Simulation summary

Crystal & Space group & Method & Result \\
\hline
MgSO3 & #148 & DFT (r2SCAN) & cell volume V (hexagonal axes) 1063 Å³; number of formula units Z 18 \\
Cs3Ag2Cl2Br3 & #139 & MACE-MPA-0 (machine-learned potential) & cell volume V (20 atoms) 787.8 Å³; volume per atom 39.39 Å³ \\